Calculated properties

| Crystal | Space group | System | Method | Result |
|---|---|---|---|---|
| rock-salt NaF | Fm-3m | - | r2SCAN meta-GGA | 2p-projected electron count per F site in the occupied bands 5.8; occupied F 2p band centre relative to the VBM -0.61 eV |
| wurtzite-stannite MgCu₂SiS₄ | - | - | r2SCAN meta-GGA | compression modulus 80 GPa |
| triclinic C₁₄H₈Fe₂N₆O₄S₄ | No. 2 | P = 4 GPa | TM | magnetic moment 0.05 Bohr magnetons per atom |
| orthorhombic Al₂MnGe | No. 63 | - | r2SCAN meta-GGA | E_f -0.09 eV per atom |
| monoclinic AlLi₄KO₄ | No. 14 | - | r2SCAN meta-GGA | avg. Bader vol. (K) 19.3 Å³; avg. Bader vol. (Li) 3.0 Å³; avg. Bader vol. (Al) 3.5 Å³; avg. Bader vol. (O) 18.6 Å³ |
| orthorhombic Al₃CuIr₂Zr₂Hf | No. 38 | - | r2SCAN meta-GGA | electric field gradient Vzz at Zr 7.95 ×10²¹ V/m²; quadrupole asymmetry parameter for zirconium 0.09 |
| orthorhombic Fe₂MgO₅ | No. 63 | - | PBEsol+U | frequency of the highest polar LO mode 730 cm^-1 |
| tetragonal WVO₄ | No. 109 | (100) surface, top layer O, then VWO₂, from the bulk band edges | HSE06 hybrid DFT | surface electron affinity (EA) 4.42 eV |